Calculated properties

Q: What does r²SCAN give for RbH3P2O6 [P-1]?
A: The first-neighbor distance r(H–O) is 1.01 Å, the first-neighbor distance r(P–O) is 1.50 Å and the first-neighbor distance r(Rb–O) is 2.97 Å.

Task: estimate the r²SCAN result for Ba₂Mg₂Ag [C2/c, monoclinic].
Answer: first-neighbor distance r(Mg–Ag) 2.83 Å and first-neighbor distance r(Ba–Ag) 3.55 Å

Task: estimate the r²SCAN result for LaScNi₄Ga₂ [P6̄m2, hexagonal].
Answer: first-neighbor distance r(Ni–Ga) 2.43 Å, first-neighbor distance r(Sc–Ni) 2.52 Å and first-neighbor distance r(La–Ni) 2.97 Å

Q: What does r²SCAN+rVV10 give for Rb₃FeS₃ [Cmce, orthorhombic]?
A: The first-neighbor distance r(Fe–S) is 2.25 Å and the first-neighbor distance r(Rb–S) is 3.21 Å.

Q: What does r²SCAN give for Cr₂CoNi [Pmmm, orthorhombic]?
A: The first-neighbor distance r(Cr–Co) is 2.53 Å and the first-neighbor distance r(Cr–Ni) is 2.53 Å.

Q: What does r²SCAN give for Fe₃Pt₄Zn [Pmmm, orthorhombic]?
A: The first-neighbor distance r(Fe–Pt) is 2.65 Å and the first-neighbor distance r(Pt–Zn) is 2.67 Å.

Task: estimate the r²SCAN result for As6O13 [P21/m].
Answer: first-neighbor distance r(As–O) 1.74 Å

Task: estimate the r²SCAN result for LaMnPN [P4/nmm].
Answer: first-neighbor distance r(P–N) 1.73 Å, first-neighbor distance r(Mn–P) 2.30 Å and first-neighbor distance r(La–N) 2.52 Å

Task: estimate the r²SCAN result for YSF [C2/m, monoclinic].
Answer: first-neighbor distance r(Y–F) 2.31 Å and first-neighbor distance r(Y–S) 2.73 Å

Q: What does r²SCAN give for LaRu4B4 [P42/n]?
A: The B–B nearest-neighbor distance is 1.80 Å, the first-neighbor distance r(Ru–B) is 2.13 Å and the first-neighbor distance r(La–B) is 2.96 Å.

Task: estimate the r²SCAN+rVV10 result for C₁₀H₁₀ClNO₃ [P1̄, triclinic].
Answer: first-neighbor distance r(H–O) 0.97 Å, first-neighbor distance r(H–N) 1.05 Å, first-neighbor distance r(C–H) 1.08 Å, first-neighbor distance r(C–O) 1.22 Å, first-neighbor distance r(C–N) 1.32 Å and C–C nearest-neighbor distance 1.37 Å

Task: estimate the r²SCAN result for RuS₂ [Pnnm, orthorhombic].
Answer: S–S nearest-neighbor distance 2.23 Å and first-neighbor distance r(Ru–S) 2.34 Å

Task: estimate the r²SCAN result for FePd3Pt4 [C2/m].
Answer: first-neighbor distance r(Fe–Pt) 2.68 Å, first-neighbor distance r(Pd–Pt) 2.70 Å and Pd–Pd nearest-neighbor distance 2.75 Å

Task: estimate the r²SCAN result for TaMo₂Cr [F4̄3m, cubic].
Answer: Mo–Mo nearest-neighbor distance 2.70 Å, first-neighbor distance r(Ta–Cr) 2.70 Å and first-neighbor distance r(Ta–Mo) 2.70 Å

Task: estimate the r²SCAN+U result for haradaite (SrVSi₂O₇).
Answer: first-neighbor distance r(Si–O) 1.59 Å, first-neighbor distance r(V–O) 1.61 Å and first-neighbor distance r(Sr–O) 2.66 Å

Q: What does r²SCAN give for Co3Al3Si4 [Im-3m]?
A: The first-neighbor distance r(Co–Si) is 2.30 Å and the first-neighbor distance r(Co–Al) is 2.41 Å.